## Bi2O3 (R3m)
HSE06+D3 results
unit cell volume (hexagonal axes): 283.0 Å³
number of atoms in the cell: 15

## Cd2ZnHgTe4 (Pm)
LDA results
unit cell volume: 253.2 Å³
number of formula units Z: 1

## Fr2K2OCl2 (I4/mmm)
r2SCAN results
unit cell volume (Z = 2): 480.1 Å³
volume per atom: 34.29 Å³

## CuAu-ordered Ga2AsSb (P-4m2)
LDA results
unit cell volume (4 atoms): 99.67 Å³

## NdPaC2 (I4_1/amd)
HSE06 results
unit cell volume (16 atoms): 281.3 Å³
volume per atom: 17.58 Å³

## Hf2NbRu5B2 (P4/mbm)
r2SCAN results
unit cell volume (Z = 2): 273.2 Å³
volume per atom: 13.66 Å³

## Nb3SiC (Cmcm)
r2SCAN results
unit cell volume: 288.0 Å³
number of atoms in the cell: 20

## Mg2GdNi9 (R-3m)
PBEsol results
unit cell volume (hexagonal axes): 463.8 Å³
number of atoms in the cell: 36
volume per atom: 12.88 Å³

## ZnGaSnSb3 (Cc)
r²SCAN+rVV10 results
unit cell volume: 723.8 Å³
number of atoms in the cell: 24
volume per atom: 30.16 Å³

## bcc V
LDA results
unit cell volume: 25.16 Å³
number of atoms in the cell: 2
volume per atom: 12.58 Å³

## LiAg3Cl4 (Pm-3m)
MACE-MPA-0+D3(BJ) (machine-learned potential) results
unit cell volume (Z = 1): 163.5 Å³

## Mg2PSb3 (Cmc2_1)
r2SCAN results
unit cell volume: 749.0 Å³
number of atoms in the cell: 24